{"compound": "TaAsO4", "space_group": "Pnna, no. 52", "method": "r²SCAN", "quadrupole coupling size (As) [MHz]": 203, "highest NQR line (As) [MHz]": 111}
{"compound": "Tl2AuSbBr6", "space_group": "P1", "method": "r2SCAN+rVV10", "field gradient Vzz (Sb) [×10²¹ V/m²]": 1.70, "field gradient's asymmetry (Sb)": 0.84, "quadrupole coupling size (Sb) [MHz]": 22.4, "highest NQR line (Sb) [MHz]": 6.07}
{"compound": "Li2PtH2", "space_group": "Immm, no. 71", "method": "r²SCAN", "unscreened plasma energy of free electrons [eV]": 4.42, "least unscreened plasma energy over polarisations [eV]": 0.99, "lowest plasmon [eV]": 3.73, "width of clear window above plasmon [eV]": 0.00, "plasmonic quality −ε1/ε2 at 633 nm": 2.4, "sunlight absorbed by an opaque piece [%]": 40}
{"compound": "Y2Ti4O11", "space_group": "C2/c", "method": "r²SCAN", "vibrational free energy (50 K) [meV/atom]": 71, "vibrational free energy (100 K) [meV/atom]": 69, "vibrational free energy (200 K) [meV/atom]": 62, "vibrational free energy (298 K) [meV/atom]": 47, "vibrational free energy (600 K) [meV/atom]": -33, "vibrational free energy (1000 K) [meV/atom]": -195}
{"compound": "MnCu3", "space_group": "Pm-3m, no. 221", "system": "neutral missing Mn atom, Mn-rich", "method": "r²SCAN", "unrelaxed formation energy [eV]": 1.50, "change of net moment [μB]": 4.3}
{"compound": "ordered Sr0.25Ca0.75O", "space_group": "R-3m, no. 166", "method": "r²SCAN", "share of the positive part of the expansion at 300 K that modes with a negative Grüneisen parameter cancel, by r2SCAN [%]": 0.00, "mean linear thermal expansion at 300 K in the full quasi-harmonic approximation by r2SCAN [10⁻⁶/K]": 13.2}
{"compound": "Ba4Sr3Zn", "space_group": "P4/mmm, no. 123", "method": "r²SCAN", "states at the Fermi level per eV per atom of its element (Ba 5d)": 0.77, "states at the Fermi level per eV per atom of its element (Sr 4d)": 0.49, "states at the Fermi level per eV per atom of its element (Zn 3d)": 0.005}
{"compound": "SmIr2B2", "space_group": "Fddd, no. 70", "method": "r²SCAN", "colour CIELAB (L*)": 68, "colour CIELAB (a*)": 0.00, "colour CIELAB (b*)": -4, "colour CIELAB (C*)": 4}
{"compound": "high-temperature clinoenstatite (magnesium metasilicate)", "space_group": "C2/c, no. 15", "system": "(010) surface, outermost layer a half layer of O, subsurface Mg", "method": "r²SCAN", "surface energy [J/m2]": 1.3}
{"compound": "KAg3GaTa3O12", "space_group": "R-3m", "method": "r²SCAN", "largest atomic moment [μB]": 0.23, "magnetisation [T]": 0.08, "size of the spin polarisation at Fermi level [%]": 100, "lead of parallel spins over the best other order [meV per magnetic atom]": 13}
{"compound": "Ba4Zn3Bi8", "space_group": "P-4m2, no. 115", "method": "r2SCAN+rVV10", "volume [Å³/atom]": 33}
{"compound": "BaCaSi", "space_group": "P4/nmm", "method": "r²SCAN", "electron density of states mass [m_e]": 0.24, "effective density of conduction states at 300 K [per cm³]": 2.9e+18, "distance to the next conduction band [eV]": 0.87, "hole mass [m_e]": 1.0, "hole density of states mass [m_e]": 1.7, "effective density of valence states at 300 K [per cm³]": 5.6e+19}
{"compound": "C6H4MoN6O8Zn2", "space_group": "I-42m, no. 121", "method": "r2SCAN+rVV10", "remark": "without LO-TO splitting", "highest zone-center phonon [cm-1]": 3245}
{"compound": "Sc2GaB2", "space_group": "Cmmm, no. 65", "method": "r²SCAN", "mean interband ε2 from 800 to 2500 nm": 24}
{"compound": "ZrPd3", "space_group": "Pm-3m", "system": "on the lattice of YPd3", "method": "rev-vdW-DF2", "calculated band gap [eV]": 0.0}
{"compound": "PdPt6In", "space_group": "P4/mmm", "method": "r²SCAN", "interband ε2 (3 eV)": 12, "interband ε2 (5 eV)": 4.9}